Calculated properties

GaNb<sub>4</sub>S<sub>4</sub>Se<sub>4</sub> in F-43m, cubic / r2SCAN / atomization energy per atom 4.99 eV atom⁻¹
Li5UO6 in C2/m / HSE06 / size of the largest magnetic moment inside any oxygen atomic sphere 0.22 μ_B
AsBeNaO<sub>4</sub> in I-4, tetragonal / r2SCAN / B/G 1.60 / speed of longitudinal sound waves 5.97 km/s / transverse elastic wave velocity v<sub>t</sub> 3.49 km/s / average elastic wave velocity v<sub>m</sub> 3.87 km/s / θ<sub>D</sub> 503 K / theoretical minimum κ<sub>L</sub> 1.4 W/(m K)
Br<sub>2</sub>Zn in I4<sub>1</sub>/acd, tetragonal, Cu<sub>Zn</sub> / HSE06 / transition level ε(0/-1) measured from the VBM 1.98 eV / transition level ε(0/-1) measured down from the CBM 2.53 eV
CrLiO<sub>4</sub>Pd in Imma, orthorhombic / r2SCAN+U / largest atomic magnetic moment 2.39 μ_B / magnetic polarization J 0.00 T / energy change from FM to the most stable non-FM ordering -22 meV per magnetic atom
Zr<sub>33.33</sub>O<sub>66.67</sub> glass, B<sub>i</sub> / HSE06 (remark: this method failed its lab check; a learned potential made the glass; the carrier often lies away from the defect) / standard deviation of the (+3/+2) charge transition level above the VBM across sites 0.12 eV / standard deviation of the (+2/+1) charge transition level above the VBM across sites 0.48 eV
zinc-blende AlSb (110)/tetragonal AgInSe<sub>2</sub> (110), lattice match 4 / r2SCAN+rVV10 / work of separation per unit interface area 0.65 J m-2 / d<sub>min</sub> across the interface 2.40 angstrom / potential energy step across the interfacial dipole layer -0.16 eV
GaAl2N3 in Cc, interstitial H / DD-RSH-CAM / transition level ε(+1/-1) measured from the VBM 3.58 eV / transition level ε(+1/-1) measured down from the CBM 1.76 eV
Al2SeS2 in C2/m, at 600 K / r2SCAN+rVV10 / ω at 50% κ<sub>ph</sub> accumulation 89 cm-1 / ω at 90% κ<sub>ph</sub> accumulation 202 cm-1
NiPd<sub>3</sub>Si<sub>4</sub> in P2<sub>1</sub>/m, monoclinic, As in dilute solid solution / r2SCAN (remark: it replaces Si; with a chemical potential of 0.0 eV for the replaced atom) / heat of solution with respect to the pure elemental solute 0.61 eV
RbPbCrCl6 in P312 / r2SCAN+SOC / magnetocrystalline anisotropy constant 0.013 MJ/m³ / MCA energy 0.023 meV per magnetic atom
Ba<sub>3</sub>Ir<sub>2</sub>O<sub>9</sub> in R-3m, rhombohedral / r2SCAN with the gap of HSE06, with independent particles / k<sub>film</sub>(248 nm) 0.48 / n (film, λ = 248 nm) 1.56
Cr2RuN in R3m / r2SCAN / unscreened free-carrier plasma energy ħω_p 3.03 eV / lowest plasmon energy 11.10 eV / solar absorptance of an opaque sample 37 % / daylight transmission at 10 nm thickness 12 % / average interband ε₂ between 800 and 2500 nm 52
Ba2Zn4AlGaPb2 in Amm2 / r2SCAN / lowest zone-center optical phonon frequency (negative if imaginary) 25.13 cm-1
Ag<sub>2</sub>F<sub>6</sub>PdZn in P2<sub>1</sub>/c, monoclinic / r2SCAN / C46 8.1 GPa
Sb<sub>53</sub>Te<sub>47</sub> glass / r2SCAN+rVV10 (remark: a learned potential made the glass; its conductivities tend to be high) / Cahill–Pohl κ<sub>min</sub> at 300 K 0.24 W/(m K) / Cahill–Pohl κ<sub>min</sub>(T → ∞) 0.24 W/(m K) / longitudinal sound speed c<sub>L</sub> 2.24 km/s / transverse sound velocity v<sub>t</sub> 1.23 km/s
CoF<sub>6</sub>NiSn in P312, trigonal / r2SCAN+U / energy above the convex hull 57 meV per atom / density 4.63 g/cm^3 / ΔH<sub>f</sub> (incl. SOC) -2.302 eV atom⁻¹
In<sub>2</sub>Pd in Fm-3m, cubic / r2SCAN / V/N 21.9 A^3/atom
tetragonal PbTiO<sub>3</sub> (100)/hexagonal WS<sub>2</sub> (0001) / r2SCAN+rVV10 / work of separation per unit area 0.505 J m-2 / minimum atom–atom distance between film and substrate 2.85 angstrom / dipole potential step across the interface 0.292 eV
CrGeTe3 in R-3, at 600 K / r2SCAN+rVV10 / median group velocity of heat-carrying phonons along the direction of highest thermal conductivity 1.7 km/s / median τ of heat-carrying phonons along the κ<sub>max</sub> direction 21 ps
AgCSc<sub>2</sub> in R-3m, rhombohedral / r2SCAN / mean Bader charge on scandium atoms 1.63 e / mean Bader charge on silver atoms -1.03 e / mean Bader charge on carbon atoms -2.23 e
F<sub>6</sub>RhY in R-3, rhombohedral / PBEsol / static k value 5.6
S<sub>6</sub>SnTa<sub>2</sub> in P-1, triclinic / SG4 (remark: doubtful: it includes the strain energy of another functional's geometry) / ΔH<sub>f</sub> -0.73 eV atom⁻¹
stannite-type CdCu<sub>2</sub>SnTe<sub>4</sub>, v<sub>Cu</sub>, optimal growth conditions for forming the defect / r2SCAN+rVV10 with HSE06 band edges / defect formation energy at the valence band maximum (q = 0) 0.46 eV / defect formation energy at the valence band maximum (q = -1) 0.49 eV